TiN(100) on top of Zr(10-10) | r2SCAN+rVV10 | work of separation 2.95 J/m² | shortest distance across 2.19 Å | contact potential -0.954 eV
Ta4NiAl (P4/mcc, tetragonal) | r²SCAN | states at Fermi level with spin-orbit coupling 0.69 per eV per atom | cohesive energy with spin-orbit coupling 6.61 eV/atom
Sn2AsP (Amm2, orthorhombic) | r²SCAN | nearest neighbours (Sn–P) 2.61 Å | nearest neighbours (Sn–As) 2.70 Å
CdAs2 (I4122), -3% biaxial strain in the (110) plane | GGA-PBEsol | energy relative to the unstrained cell 16.27 meV/atom | mean in-plane stress, positive in tension -3.560 GPa
Na2CdGeS4 (I-4, tetragonal) | r2SCAN+rVV10 shifted to the HSE06 gap | refractive index at long wavelengths 2.10 | electronic permittivity 4.41 | refractive index at 589 nm 2.19 | birefringence at long wavelengths 0.066 | birefringence at 589 nm 0.065 | Abbe number 17
Dy2Cu12Ga5 (R-3m, rhombohedral) | r²SCAN (remark: metallic, and in good metals electrons carry most of the heat) | bulk over shear modulus 2.42 | longitudinal sound speed 4.66 km/s | transverse sound speed 2.40 km/s | mean sound speed 2.69 km/s | Debye temperature 331 K | minimum lattice thermal conductivity 0.90 W/(m K)
monoclinic InGaO3 (C2/m) | GGA-PBEsol | net moment 0.0 μB per atom
Zr12Al8N3 (R32, rhombohedral) | HSE | computed band gap 0.0 eV
WO2F (Pc, monoclinic) | r2SCAN+U | shear modulus 70.4 GPa | Young's modulus 160 GPa | Poisson ratio 0.14 | density 6.73 g/cm³ | hydrostatic bulk modulus 63.0 GPa | universal anisotropy index 4.5
MgRh14Ir (P4/mmm, tetragonal) | r²SCAN | reflectance (450 nm) 75 % | reflectance (550 nm) 81 % | reflectance (633 nm) 84 % | reflectance (650 nm) 83 %
CoPtS4 (P2/m, monoclinic) | r2SCAN+rVV10 (remark: metallic, and in good metals electrons carry most of the heat) | bulk over shear modulus 1.70 | longitudinal sound speed 4.50 km/s | transverse sound speed 2.59 km/s | mean sound speed 2.87 km/s | Debye temperature 337 K | minimum lattice thermal conductivity 0.84 W/(m K)
LiPdH (P4/mmm, tetragonal) | r²SCAN | bulk modulus 89 GPa